Simulation summary

Calculations on a two-dimensional crystal of InSb2Se (two layers, turned 180°, Sb over Se) with rVV10 (remark: doubtful) yield an interlayer binding energy Eb of the two sheets of 0.430 J/m^2.